DFT results

Calculations on a-Si0.84Al0.16O1.42N0.33 with hybrid DFT (HSE06) (remark: a learned potential made the glass) yield a calculated electronic gap counting tail states of 5.065 eV.
Calculations on amorphous La60Si40 oxide with hybrid DFT (HSE06) (remark: a learned potential made the glass) yield a calculated electronic gap counting tail states of 5.558 eV.
With hybrid DFT (HSE06), we obtain for a-SiO2-Al2O3 (molar ratio 81:19) (remark: a learned potential made the glass) a calculated electronic gap counting tail states of 5.868 eV.
With DFT (r2SCAN), we obtain for amorphous Si44Y34Mg12La10 oxide (remark: a learned potential made the glass) a calculated electronic gap counting tail states of 4.507 eV.